{"formula": "Pb2SbAt", "sg": "R-3m", "xc": "r2SCAN+rVV10", "energy above hull (E_hull) [meV atom⁻¹]": 0.0, "Fermi-level density of states [per eV per atom]": 0.007, "γ_band [mJ/(mol K²)]": 0.068, "D_calc [g cm⁻³]": 8.51, "heat of formation with spin-orbit effects included [eV atom⁻¹]": -0.183}
{"formula": "HfTi2Ni3PdAs4", "sg": "Pm", "xc": "DFT-r2SCAN", "energy above hull (E_hull) [meV atom⁻¹]": 15, "cohesive energy [eV atom⁻¹]": 4.89, "Fermi-level density of states [per eV per atom]": 0.17, "γ_band [mJ/(mol K²)]": 4.5, "D_calc [g cm⁻³]": 8.37, "heat of formation with spin-orbit effects included [eV atom⁻¹]": -0.770}